Simulation summary

According to DFT-HSE06, Ca2O4V in Pbca has a unit-cell volume of 338.2 Å³ and a number of formula units Z of 4.

According to DFT-r2SCAN, AlO3Sc in R32 has a unit-cell volume (hexagonal axes) of 303.0 Å³ and a number of atoms in the cell of 30.